KNaLiPS₄ (I4̄, #82) was studied in r2SCAN shifted to the HSE06 gap, where its zero-frequency electronic refractive index equals 1.97, its high-frequency relative permittivity equals 3.89, its n(589 nm) equals 2.03, its birefringence in the long-wavelength limit equals 0.028, its birefringence value (Δn) at λ = 589 nm equals 0.031 and its Abbe number Vd equals 24.